First-principles data

Crystal & Symmetry & System & Functional & Remark & Surface formation energy [J m-2] \\
\hline
(010) Cd$_2$ZnS$_2$Te surface & #8 & 6.2 Å thick & BEEF-vdW & doubtful: it includes the strain energy of another functional's geometry & 0.32 \\
(11-20) HgSbP surface & #156 & 7.7 Å thick & HSE06 hybrid DFT & doubtful: it includes the strain energy of another functional's geometry & 0.08 \\
hafnium zirconium niobium nitride Hf$_2$Zr$_2$NbN$_5$ & #107 & (110)-oriented surface, 4.5 Å thick & r²SCAN+SOC & doubtful: it includes the strain energy of another functional's geometry & 1.56 \\
cobalt silicide CoSi & #14 & (012)-oriented surface, NM calculation & r2SCAN meta-GGA & - & 2.14 \\
YIrGe2 & Immm & (103) surface & r2SCAN meta-GGA & - & 1.19 \\
yttrium manganese palladium silicide YMnPdSi$_2$ & #119 & (100)-oriented surface, 8.0 Å thick & optB88-vdW & doubtful: it includes the strain energy of another functional's geometry & 1.91 \\
MgPt$_4$Pd$_4$ intermetallic & #139 & (100)-oriented surface, 8.3 Å thick & MACE-MPA-0 (machine-learned potential) & - & 1.83 \\
(001) YBiOS$_2$ surface & #129 & - & r²SCAN+rVV10 & - & 0.28 \\
(0001) Ti$_4$C$_3$Bi surface & #166 & - & r2SCAN meta-GGA & - & 0.29 \\
SrFe2ZrO6 & Pmn21 & (110) surface, 8.8 Å film & optPBE-vdW & not the ground state; doubtful: it includes the strain energy of another functional's geometry & 1.46 \\
NbRh3 & Pm-3m & (311) surface, 5.8 Å film & DFT (PBEsol) & - & 3.11 \\
MnF2 & Pbcn & (021) surface & r2SCAN meta-GGA & - & 0.62 \\